DFT results

WSnO5 (space group Pmn2_1) by PET-MAD-S 1.6 (machine-learned potential) => volume of the conventional unit cell (Z = 2) 195.6 Å³, volume per atom 13.97 Å³